{"compound": "Ca2Sn5Te8", "space_group": "P4/mmm", "method": "r2SCAN+rVV10", "magnetic moment [μB/formula unit]": 0.00}
{"compound": "Eu1 K1 S4 Si1", "space_group": "P2₁", "method": "HSE", "total magnetic moment [μB/formula unit]": 6.00}
{"compound": "Cr1 Pt5", "space_group": "P6̄2m", "method": "TM", "remark": "not the ground state", "M_tot per f.u. [μ_B]": 2.58}
{"compound": "VGeO4", "space_group": "Pmmm", "method": "GGA-PBEsol", "total spin moment [μB per formula unit]": 0.98}
{"compound": "Ni1 O3 Sc1", "space_group": "R3̄c", "method": "HSE", "remark": "another spin order may be lower", "magnetic moment per formula unit [μB]": 1.0}
{"compound": "Ba1 Fe5 O15 Sr4", "space_group": "P4/mmm", "method": "r2SCAN+U", "net moment [μB/formula unit]": 20.0}
{"compound": "K2NiF4-type C2S", "space_group": "I4/mmm", "method": "r2SCAN+U", "total spin moment per formula unit [μB]": 0.00}
{"compound": "Dy3 Ga4 Pt4", "space_group": "Immm", "method": "r²SCAN", "remark": "4f moments left out", "total spin moment per formula unit [μB]": 0.00}
{"compound": "Co1 Cu1 Ni1", "space_group": "P3m1", "method": "r²SCAN", "remark": "other calculations of this phase find no net moment", "M_tot per f.u. [μ_B]": 2.48}
{"compound": "Cs3YAl2V8Si14O46", "space_group": "P1", "method": "r2SCAN+U+rVV10", "remark": "the magnetic order is undecided", "net moment [μB/formula unit]": 4.00}
{"compound": "B2 MgAg", "space_group": "Pm3̄m", "method": "GGA-PBE", "magnetic moment [μB per formula unit]": 0.00}
{"compound": "Zr4GeTe5", "space_group": "R-3m", "method": "r2SCAN+rVV10", "net moment per formula unit [μB]": 0.00}
{"compound": "Ti3Rh2Pt", "space_group": "P4/mmm", "method": "r²SCAN", "total magnetic moment [μB/formula unit]": 0.00}
{"compound": "Er1 I1 S1", "space_group": "Pmmn", "method": "r2SCAN+rVV10", "remark": "4f moments left out", "total spin moment per formula unit [μB]": 0.00}
{"compound": "Al16 Ca5 Cr2 O48 Si2 Y7", "space_group": "P1", "method": "r2SCAN+U", "magnetic moment [μB/formula unit]": 3.00}
{"compound": "ZnGaAlSiAs4", "space_group": "I-4", "method": "HSEsol", "magnetic moment [μB/formula unit]": 0.00}
{"compound": "Cs2 O7 Sc4", "space_group": "C2/m", "method": "r2SCAN+rVV10", "magnetic moment [μB/formula unit]": 0.00}
{"compound": "Co1 Pd2 Ru1 Si2", "space_group": "P4̄m2", "method": "HSE", "remark": "another spin order may be lower", "magnetic moment per formula unit [μB]": 2.59}
{"compound": "Ba2 Hf2 O12 Si3", "space_group": "P2₁3", "method": "r²SCAN", "total spin moment [μB per formula unit]": 0.00}
{"compound": "Co7 Ge6 Zr4", "space_group": "Im3̄m", "method": "r²SCAN", "total spin moment [μB/formula unit]": 0.98}
{"compound": "thallium metavanadate", "space_group": "Pbcm", "method": "GGA-PBE", "magnetic moment per formula unit [μB]": 0.00}
{"compound": "Cu2 Y1", "space_group": "P6/mmm", "method": "r²SCAN", "magnetic moment [μB/formula unit]": 0.00}
{"compound": "Rb3Sc2PaTe6", "space_group": "C2/m", "method": "r2SCAN+rVV10", "magnetic moment [μB/formula unit]": 0.00}
{"compound": "Sm2Mg7Bi2Sb5", "space_group": "P-3m1", "method": "r²SCAN", "remark": "4f moments left out", "total spin moment [μB/formula unit]": 0.00}
{"compound": "Al1 B2 Mg2 Ru5", "space_group": "P4/mbm", "method": "r²SCAN", "total spin moment [μB per formula unit]": 2.96}
{"compound": "Co2 Ni1 Ta1", "space_group": "P4/mmm", "method": "GGA-PBEsol", "total magnetic moment per formula unit [μB]": 0.77}
{"compound": "Cu1 Ni5 Sb1 Se2", "space_group": "I4mm", "method": "r²SCAN", "M_tot per f.u. [μ_B]": 0.00}
{"compound": "Pd3Ge", "space_group": "I4/mcm", "method": "r2SCAN+rVV10", "magnetic moment per formula unit [μB]": 0.00}
{"compound": "Cr1 Fe2 Si3 V2", "space_group": "Ibam", "method": "GGA-PBE", "remark": "another spin order may be lower", "total spin moment per formula unit [μB]": 3.67}
{"compound": "Mn1 Na1 P1", "space_group": "Pnma", "method": "r2SCAN+rVV10", "net magnetic moment [μB per formula unit]": 0.00}
{"compound": "Bi1 I1 O6", "space_group": "R3̄", "method": "r2SCAN+rVV10", "magnetic moment [μB/formula unit]": 0.00}
{"compound": "VTe2", "space_group": "P-6m2", "method": "TPSS", "remark": "other calculations of this phase find no net moment", "magnetic moment [μB per formula unit]": 0.96}